DFT results

At the DFT-HSE06 level, Zn2Ga2O5 (R3m) shows a conventional cell volume (hexagonal axes) of 294.8 Å³ and a number of atoms in the cell of 27.

According to MACE-MPA-0+D3(BJ) (machine-learned potential), Hf4SeSTe6 (P3m1) has a conventional cell volume of 333.7 Å³ and a number of atoms in the cell of 12.

At the DFT-r2SCAN level, KLi2P2 (I4/mmm) shows a conventional cell volume (Z = 2) of 194.5 Å³ and a volume per atom of 19.45 Å³.

According to r2SCAN+D3(BJ), thiourea (CH4N2S) (Pnma) has a conventional cell volume of 334.3 Å³ and a number of formula units Z of 4.

According to vdW-DF-C09, rock-salt SnP (Fm-3m) has a conventional cell volume (Z = 4) of 172.8 Å³.

At the DFT-r2SCAN level, CaMg2S3 (C2/m) shows a conventional cell volume of 466.1 Å³ and a number of formula units Z of 4.

At the rev-vdW-DF2 level, TiBi (P4/nmm) shows a conventional cell volume of 97.32 Å³, a number of formula units Z of 2 and a volume per atom of 24.33 Å³.

At the TM level, V2Ir3Al (P4/mmm) (remark: doubtful: the cell isn't fully relaxed) shows a conventional cell volume (6 atoms) of 81.16 Å³.

According to DFT-r2SCAN, Th2PbC2 (C2/c) has a conventional cell volume (20 atoms) of 449.6 Å³.

At the DFT-r2SCAN level, Sr3OS2 (P-3m1) shows a conventional cell volume of 143.0 Å³ and a number of atoms in the cell of 6.

At the PET-OMat-S (machine-learned potential) level, YMg2La (Fm-3m) shows a conventional cell volume (Z = 4) of 468.1 Å³ and a volume per atom of 29.26 Å³.

According to r2SCANh, MgBe3C2 (P63mc) has a conventional cell volume (12 atoms) of 100.9 Å³ and a volume per atom of 8.410 Å³.